First-principles data

AlPdY2 [P4/mmm]; DFT (r2SCAN); ρλ figure of merit along the worst transport axis 21.2 ×10⁻¹⁶ Ω m²
In5N3P2 [R-3m]; DFT (PBEsol); lowest zone-center optical phonon frequency (negative if imaginary) 60.46 cm-1
Ta3MnBa4O12 [Im-3m]; r2SCAN+U; reflectivity at 450 nm 13 %; reflectivity at 550 nm 10 %; reflectivity at 633 nm 10 %; reflectivity at 650 nm 10 %
Ga4Pd3MgSr2 [P-4m2]; DFT (r2SCAN); Drude plasma energy ħΩ_p 4.96 eV; root mean square (RMS) electron velocity on the Fermi surface 5.85 ×10⁵ m/s; λ × ρ_0 12.3 ×10⁻¹⁶ Ω m²; lowest plasma frequency ω_p 3.96 eV; ω_p,max 5.39 eV; product of resistivity and electron mean free path along the most favourable axis 10.1 ×10⁻¹⁶ Ω m²
NdSbTe [P4/nmm], 121Sb Mössbauer parameters; r2SCAN+rVV10; Sb isomer shift relative to InSb -1.10 mm/s; Sb quadrupole coupling constant 19.60 mm/s; Sb-site V_zz -44.7 ×10²¹ V/m²; Sb-site field-gradient asymmetry parameter 0.00
PbIn4S3 [I4/mmm]; DFT (PBEsol) (remark: without LO-TO splitting); highest optical phonon frequency at Γ 212 cm-1
MgGa2Sn [P4/mmm]; DFT (r2SCAN); C11 64.6 GPa; C12 51.5 GPa; C13 45.4 GPa; C33 74.4 GPa; C44 14.8 GPa; C66 3.4 GPa
AlBi3Se6 [Cmc2_1]; r2SCAN+rVV10; effective mass of electrons 0.32 m_e
Cs2NaErF6 [Fm-3m], electrons; hybrid DFT (HSE06); max. power factor/τ (T = 300 K) 2.8 ×10¹⁰ W/(m K² s); max. power factor/τ (T = 600 K) 7.8 ×10¹⁰ W/(m K² s); max. power factor/τ (T = 900 K) 14 ×10¹⁰ W/(m K² s)
Ag4ZnAl2 [R-3m]; DFT (r2SCAN); shear modulus 20.6 GPa; Young's modulus 57.6 GPa; Poisson coefficient 0.40; ρ 7.62 g cm⁻³; bulk modulus 92.3 GPa; universal anisotropy index A^U 6.2
ZnYCa2 [P4mm]; DFT (r2SCAN); ρλ figure of merit along the worst transport axis 35.6 ×10⁻¹⁶ Ω m²; transport spin polarization P_t -49 %
CrMgK2F6 [I4/mmm]; r2SCAN+U; valence band effective density of states N_v at room temperature 1.5e+21 per cm³; energy offset ΔE to the next same-spin valence band 1.02 eV
PaMnNaSe4 [Imma]; r2SCAN+rVV10; energy above the hull (EAH) 50 meV atom⁻¹; atomisation energy per atom 4.48 eV/atom; ρ 5.68 g cm⁻³; ΔE_f with SOC -1.306 eV/atom
CuRuSr2Si2 [P-4m2]; hybrid DFT (HSE06) (remark: doubtful: it includes the strain energy of another functional's geometry); formation energy -0.40 eV/atom
NbTaC [Pnma]; DFT (r2SCAN); Nb NQCC (absolute value) 26.7 MHz; highest ν_NQR(Nb) 4.46 MHz; C-site V_zz -0.41 ×10²¹ V/m²; C-site field-gradient asymmetry parameter 0.82
Ni2CaAs2 [I4/mmm]; DFT (r2SCAN); Ni NQCC (absolute value) 6.21 MHz; highest ν_NQR(Ni) 3.11 MHz; As-site V_zz 14.8 ×10²¹ V/m²; As-site field-gradient asymmetry parameter 0.00; As NQCC (absolute value) 111 MHz; highest ν_NQR(As) 55.5 MHz
Ru4Bi3SrO14 [C2]; DFT (r2SCAN); NN Ru–O separation 1.96 Å; NN Bi–O separation 2.22 Å; NN Sr–O separation 2.33 Å
ZrCdLi2F8 [I-4]; DFT (r2SCAN); average on-site IFC (Li) 70 N/m; average on-site IFC (Cd) 161 N/m; average on-site IFC (Zr) 438 N/m; average on-site IFC (F) 118 N/m
hcp chromium monohydride; MS2; formation energy 0.11 eV/atom; vs measured: formation enthalpy = -6 kJ/mol (298 to 423 K)
NbSbO5 [P4/n]; DFT-LDA; harmonic average of the effective mass of holes over crystal directions 3.200 m_e
AlBSe3 [Cc]; r2SCAN+D4; theoretical smallest direct band-gap energy E_g,dir 1.60 eV
ordered Si0.5Sn0.5 [P-6m2], -1% (0001) biaxial strain; DFT (PBEsol); cell volume per atom 26.4 A^3/atom
Cr2Zr2Si2C [C2/m]; DFT (r2SCAN); C44 127 GPa; C55 102 GPa; C66 95.3 GPa; C15 28.0 GPa; C25 6.1 GPa; C35 -2.8 GPa
InCr2C [P6_3/mmc], at the lattice parameters of V2InC; DFT (r2SCAN); theoretical E_gap 0.00 eV
Cu2SiSe3 [Imm2], at the lattice parameters of Cu2SiS3; HISS; theoretical E_gap 1.13 eV
Y2Ru2Al [Immm]; DFT (r2SCAN); percentage change in lattice constant a for a volume change of 1% 0.43; percent change in lattice parameter b per 1% change in volume 0.12; percentage lattice strain Δc/c at 1% volume dilatation 0.45
CaCoC2O6 [R-3], (01-12) surface plane, top layer a half-occupied layer of O, then C, O, a half-occupied layer of O and CaCo, from the bulk band edges; hybrid DFT (HSE06); surface ionisation energy 7.69 eV
AuRb2H5 [I4mm], at the lattice parameters of Cs2AuH5; hybrid DFT (HSE06); theoretical direct gap E_g,dir 2.635 eV
CaLuNi2As2 [P-3m1]; DFT (r2SCAN); product of resistivity and electron mean free path along the c direction 1574 10⁻¹⁶ Ω m²
Np2RbF11 [Ibam]; DFT (r2SCAN); energy above the hull (EAH) 3 meV atom⁻¹; atomisation energy per atom 4.93 eV/atom; ρ 4.35 g cm⁻³; ΔE_f with SOC -3.586 eV/atom
PbAgRbCl6 [P312]; r2SCAN+rVV10; effective mass of electrons 1.90 m_e
beta-silicon carbide, (N_C + H_i) complex; hybrid DFT (HSE06); metastable E(2+/1+) - E_VBM 1.93 eV; metastable E_CBM - E(2+/1+) 0.30 eV; metastable E(1+/0) - E_VBM 0.47 eV; metastable E_CBM - E(1+/0) 1.76 eV